According to r2SCAN, hexagonal HfCuGa [P-6m2] has an electric field gradient (EFG) Vzz at copper nuclei of -0.61 ×10²¹ V/m², a η of the EFG at Cu of 0.00, a magnitude of CQ(Cu) of 3.26 MHz, a highest-frequency Cu NQR line of 1.63 MHz, an electric field gradient (EFG) Vzz at gallium nuclei of 8.82 ×10²¹ V/m² and a η of the EFG at Ga of 0.00.

At the r2SCAN+rVV10 level, NaGaSeS [I212121] shows an electric field gradient (EFG) Vzz at sodium nuclei of 1.07 ×10²¹ V/m², a η of the EFG at Na of 0.52, a magnitude of CQ(Na) of 2.69 MHz, a highest-frequency Na NQR line of 1.41 MHz, an electric field gradient (EFG) Vzz at gallium nuclei of 3.57 ×10²¹ V/m² and a η of the EFG at Ga of 0.51.

At the r2SCAN+rVV10 level, monoclinic Hg3ZrSe2Cl6 [P21/c] shows an electric field gradient (EFG) Vzz at zirconium nuclei of 1.18 ×10²¹ V/m², a η of the EFG at Zr of 0.55, a magnitude of CQ(Zr) of 5.03 MHz, a highest-frequency Zr NQR line of 1.43 MHz, an electric field gradient (EFG) Vzz at selenium nuclei of -12.4 ×10²¹ V/m² and a η of the EFG at Se of 0.21.

According to r2SCAN, tetragonal Hf2RhIn [P4/mmm] has an electric field gradient (EFG) Vzz at hafnium nuclei of 2.32 ×10²¹ V/m², a η of the EFG at Hf of 0.00, a magnitude of CQ(Hf) of 189 MHz, a highest-frequency Hf NQR line of 40.6 MHz, an electric field gradient (EFG) Vzz at rhodium nuclei of -5.07 ×10²¹ V/m² and a η of the EFG at Rh of 0.00.

At the r2SCAN+rVV10 level, cubic Zr6RuCl15 [Im-3m] shows an electric field gradient (EFG) Vzz at zirconium nuclei of -6.01 ×10²¹ V/m², a η of the EFG at Zr of 0.00, a magnitude of CQ(Zr) of 25.6 MHz, a highest-frequency Zr NQR line of 7.68 MHz and an electric field gradient (EFG) Vzz at ruthenium nuclei of 0.00 ×10²¹ V/m².

At the r2SCAN+U level, monoclinic Mn3O5(OH) [Cm] shows an electric field gradient (EFG) Vzz at hydrogen nuclei of 3.58 ×10²¹ V/m², a η of the EFG at H of 0.03, a magnitude of CQ(H) of 0.247 MHz and a highest-frequency H NQR line of 0.187 MHz.

According to r2SCAN+rVV10, LiSrSb [Pnma] has an electric field gradient (EFG) Vzz at lithium nuclei of 0.045 ×10²¹ V/m², a η of the EFG at Li of 0.66, a magnitude of CQ(Li) of 0.043 MHz, a highest-frequency Li NQR line of 0.023 MHz, an electric field gradient (EFG) Vzz at strontium nuclei of 1.89 ×10²¹ V/m² and a η of the EFG at Sr of 0.26.

According to r2SCAN+U, rhombohedral Rb2Cu3PdF12 [R-3m] has an electric field gradient (EFG) Vzz at rubidium nuclei of 0.41 ×10²¹ V/m², a η of the EFG at Rb of 0.41, a magnitude of CQ(Rb) of 1.32 MHz, a highest-frequency Rb NQR line of 0.680 MHz, an electric field gradient (EFG) Vzz at copper nuclei of -21.5 ×10²¹ V/m² and a η of the EFG at Cu of 0.06.

At the r2SCAN+U level, cubic Ba4Bi3FeO12 [Im-3m] shows an electric field gradient (EFG) Vzz at barium nuclei of -5.26 ×10²¹ V/m², a η of the EFG at Ba of 0.00, a magnitude of CQ(Ba) of 30.0 MHz, a highest-frequency Ba NQR line of 15.0 MHz, an electric field gradient (EFG) Vzz at bismuth nuclei of -2.02 ×10²¹ V/m² and a η of the EFG at Bi of 0.00.

At the r2SCAN level, Mg3Rh4Sn [P4/mmm] shows an electric field gradient (EFG) Vzz at rhodium nuclei of 1.35 ×10²¹ V/m², a η of the EFG at Rh of 0.52, an electric field gradient (EFG) Vzz at tin nuclei of 1.34 ×10²¹ V/m² and a η of the EFG at Sn of 0.00.

According to r2SCAN+rVV10, C5H12N2S [C2/c] has an electric field gradient (EFG) Vzz at nitrogen nuclei of -9.89 ×10²¹ V/m², a η of the EFG at N of 0.07, a magnitude of CQ(N) of 4.89 MHz, a highest-frequency N NQR line of 3.75 MHz, an electric field gradient (EFG) Vzz at sulfur nuclei of 20.1 ×10²¹ V/m² and a η of the EFG at S of 0.82.

According to r2SCAN, ZrTiCuZn [Pma2] has an electric field gradient (EFG) Vzz at zirconium nuclei of -2.02 ×10²¹ V/m², a η of the EFG at Zr of 0.31, a magnitude of CQ(Zr) of 8.60 MHz, a highest-frequency Zr NQR line of 2.53 MHz, an electric field gradient (EFG) Vzz at titanium nuclei of 1.37 ×10²¹ V/m² and a η of the EFG at Ti of 0.03.

At the r2SCAN level, orthorhombic Ca2NiIrSn2 [Ibam] shows an electric field gradient (EFG) Vzz at calcium nuclei of -0.81 ×10²¹ V/m², a η of the EFG at Ca of 0.61, a magnitude of CQ(Ca) of 0.796 MHz, a highest-frequency Ca NQR line of 0.164 MHz and an electric field gradient (EFG) Vzz at nickel nuclei of 3.26 ×10²¹ V/m².

At the r2SCAN level, orthorhombic Y4AlSbS9 [Aea2] shows an electric field gradient (EFG) Vzz at aluminum nuclei of -0.72 ×10²¹ V/m², a η of the EFG at Al of 0.67, a magnitude of CQ(Al) of 2.56 MHz, a highest-frequency Al NQR line of 0.717 MHz, an electric field gradient (EFG) Vzz at antimony nuclei of -25.8 ×10²¹ V/m² and a η of the EFG at Sb of 0.65.

According to r2SCAN, orthorhombic La3Co2Sn7 [Cmmm] has an electric field gradient (EFG) Vzz at cobalt nuclei of -3.01 ×10²¹ V/m², a η of the EFG at Co of 0.01, a magnitude of CQ(Co) of 30.6 MHz and a highest-frequency Co NQR line of 6.55 MHz.

According to r2SCAN+rVV10, monoclinic Sr2SnAsP [P21/m] has an electric field gradient (EFG) Vzz at tin nuclei of -13.7 ×10²¹ V/m², a η of the EFG at Sn of 0.11, an electric field gradient (EFG) Vzz at arsenic nuclei of -20.7 ×10²¹ V/m², a η of the EFG at As of 0.53, a magnitude of CQ(As) of 155 MHz and a highest-frequency As NQR line of 81.3 MHz.

According to r2SCAN, Y2InN [P63/mmc] has an electric field gradient (EFG) Vzz at nitrogen nuclei of 0.20 ×10²¹ V/m², a η of the EFG at N of 0.00, a magnitude of CQ(N) of 0.097 MHz and a highest-frequency N NQR line of 0.072 MHz.

According to r2SCAN+rVV10, PtRhTe4 [P2/m] has an electric field gradient (EFG) Vzz at rhodium nuclei of 3.41 ×10²¹ V/m² and a η of the EFG at Rh of 0.31.

At the r2SCAN level, tetragonal LaCoIrP2 [I-4m2] shows an electric field gradient (EFG) Vzz at lanthanum nuclei of -3.14 ×10²¹ V/m², a magnitude of CQ(La) of 15.6 MHz, a highest-frequency La NQR line of 3.35 MHz, an electric field gradient (EFG) Vzz at cobalt nuclei of -2.24 ×10²¹ V/m² and a η of the EFG at Co of 0.03.

According to r2SCAN, triclinic PdAu3Zn [P-1] has an electric field gradient (EFG) Vzz at palladium nuclei of -3.73 ×10²¹ V/m², a η of the EFG at Pd of 0.67, a magnitude of CQ(Pd) of 59.6 MHz, a highest-frequency Pd NQR line of 16.6 MHz, an electric field gradient (EFG) Vzz at zinc nuclei of -1.67 ×10²¹ V/m² and a η of the EFG at Zn of 0.24.

According to r2SCAN, Y2RhCu3Ge4 [P-4m2] has an electric field gradient (EFG) Vzz at yttrium nuclei of -1.29 ×10²¹ V/m², a η of the EFG at Y of 0.95, an electric field gradient (EFG) Vzz at rhodium nuclei of -3.61 ×10²¹ V/m² and a η of the EFG at Rh of 0.00.

At the r2SCAN level, orthorhombic V2RuIr5 [Amm2] shows an electric field gradient (EFG) Vzz at ruthenium nuclei of -3.99 ×10²¹ V/m², a η of the EFG at Ru of 0.50, a magnitude of CQ(Ru) of 44.4 MHz and a highest-frequency Ru NQR line of 12.8 MHz.

At the r2SCAN level, orthorhombic TiTaVIr [Pmmm] shows an electric field gradient (EFG) Vzz at titanium nuclei of 0.84 ×10²¹ V/m², a η of the EFG at Ti of 0.56, a magnitude of CQ(Ti) of 5.01 MHz, a highest-frequency Ti NQR line of 1.04 MHz and an electric field gradient (EFG) Vzz at tantalum nuclei of 9.57 ×10²¹ V/m².

At the r2SCAN level, monoclinic FeIr2Pt [P2/m] shows an electric field gradient (EFG) Vzz at iron nuclei of 2.72 ×10²¹ V/m².

According to r2SCAN, Ca3Co2Ge7 [Cmmm] has an electric field gradient (EFG) Vzz at cobalt nuclei of 2.39 ×10²¹ V/m², a η of the EFG at Co of 0.45, a magnitude of CQ(Co) of 24.2 MHz and a highest-frequency Co NQR line of 5.08 MHz.

At the r2SCAN level, tetragonal YScMgCo [P4mm] shows an electric field gradient (EFG) Vzz at magnesium nuclei of -0.91 ×10²¹ V/m², a η of the EFG at Mg of 0.00, a magnitude of CQ(Mg) of 4.37 MHz, a highest-frequency Mg NQR line of 1.31 MHz, an electric field gradient (EFG) Vzz at cobalt nuclei of 0.70 ×10²¹ V/m² and a η of the EFG at Co of 0.00.

At the r2SCAN level, trigonal CaBiIrO6 [P-31c] shows an electric field gradient (EFG) Vzz at calcium nuclei of 2.05 ×10²¹ V/m², a η of the EFG at Ca of 0.04, a magnitude of CQ(Ca) of 2.02 MHz, a highest-frequency Ca NQR line of 0.433 MHz and a η of the EFG at Bi of 0.84.

According to r2SCAN, La4MnGa12 [Im-3m] has an electric field gradient (EFG) Vzz at lanthanum nuclei of 5.24 ×10²¹ V/m², a η of the EFG at La of 0.04, a magnitude of CQ(La) of 26.1 MHz and a highest-frequency La NQR line of 5.60 MHz.

According to r2SCAN, tetragonal TiFeRh4Zn2 [P4/mmm] has an electric field gradient (EFG) Vzz at rhodium nuclei of -2.12 ×10²¹ V/m² and a η of the EFG at Rh of 0.79.

At the r2SCAN+rVV10 level, RbTlAu2Se2 [Amm2] shows an electric field gradient (EFG) Vzz at rubidium nuclei of -4.69 ×10²¹ V/m², a η of the EFG at Rb of 0.72, a magnitude of CQ(Rb) of 15.1 MHz, a highest-frequency Rb NQR line of 8.20 MHz and an electric field gradient (EFG) Vzz at thallium nuclei of 11.0 ×10²¹ V/m².

At the r2SCAN+rVV10 level, tetragonal C2HK5N4 [P4/ncc] shows an electric field gradient (EFG) Vzz at carbon nuclei of -3.85 ×10²¹ V/m², a η of the EFG at C of 0.01, an electric field gradient (EFG) Vzz at nitrogen nuclei of 1.02 ×10²¹ V/m², a η of the EFG at N of 0.32, a magnitude of CQ(N) of 0.503 MHz and a highest-frequency N NQR line of 0.418 MHz.

At the r2SCAN level, tetragonal YSc2In9 [P4/mmm] shows an electric field gradient (EFG) Vzz at yttrium nuclei of 1.22 ×10²¹ V/m², a η of the EFG at Y of 0.00, an electric field gradient (EFG) Vzz at scandium nuclei of -0.25 ×10²¹ V/m², a η of the EFG at Sc of 0.00, a magnitude of CQ(Sc) of 1.34 MHz and a highest-frequency Sc NQR line of 0.287 MHz.